Calculated properties

Compound  Symmetry  Functional  γel [mJ/(mol K²)]
CdNbPt2  P4/mmm  PBEsol+DMFT  4.092